Computed values

crystal & symmetry & method & remark & result \\
\hline
Ag2CuGaF6 & P21/c & r2SCAN & - & total magnetic moment 0.13 μB/formula unit \\
Ca$_{2}$ErTaO$_{6}$ & #7 & HSE06 & 4f moments left out & net moment 0.00 μB/formula unit \\
SrZnB$_{2}$O$_{5}$ & #5 & r2SCAN & - & magnetic moment per formula unit 0.00 μB \\
FeMoO4 & F-43m & PBE & - & magnetic moment 4.00 μB per formula unit \\
Sr$_{8}$GeSi$_{7}$P$_{16}$ & #82 & r2SCAN & - & magnetic moment 0.00 μB/formula unit \\
LiBa$_{3}$N & #12 & r2SCAN & - & magnetic moment 0.00 μB/formula unit \\
RhTi$_{3}$Te$_{6}$ & #148 & r2SCAN & - & net moment per formula unit 0.00 μB \\
CrInAl$_{2}$ & #139 & vdW-DF-cx & - & magnetic moment 0.00 μB per formula unit \\
Er$_{2}$Co$_{2}$Pb & #65 & r2SCAN & 4f moments left out & net moment 0.00 μB/formula unit \\
MgCd2CoO4 & P3m1 & PBEsol+U & not the ground state & net moment per formula unit 2.95 μB \\
chalcopyrite BeGeAs$_{2}$ & - & HSE06 & - & net moment per formula unit 0.00 μB \\
Tl5Nb2Cl12 & C2/m & r2SCAN+rVV10 & - & net moment m per formula unit 0.00 Bohr magnetons \\
Rb$_{3}$PdH$_{5}$ & #127 & r2SCAN & - & net moment m per formula unit 0.00 Bohr magnetons \\
Ho$_{2}$GeO$_{5}$ & #14 & r2SCAN & 4f moments left out & total magnetic moment 0.00 μB per formula unit \\
ZrFeCo$_{4}$ & #216 & PBEsol & - & magnetic moment 7.42 μB/formula unit \\
LaSc$_{3}$Se$_{6}$ & #11 & r2SCAN+rVV10 & - & net magnetic moment 0.00 μB/formula unit \\